Computed values

Within r2SCAN, cubic Y₄AuGa₁₂ intermetallic (Im3̄m) (temperature: 1360, phases: both) is found to have a melting enthalpy ΔH_m at 1360 K from first-principles molecular dynamics of 298 kJ/mol, a ΔV/V_s (solid → liquid, 1360 K, AIMD) of 8.2 %, an AIMD melt density at 1360 K of 6.04 g/cc, an AIMD mean self-diffusion coefficient of the liquid at 1360 K of 2.7 10⁻⁵ cm²/s, an AIMD DOS at E_F of the melt at 1360 K of 0.47 per eV and atom and a crystal volume V at T = 1360 K from ab initio MD of 20.76 Å³ per atom.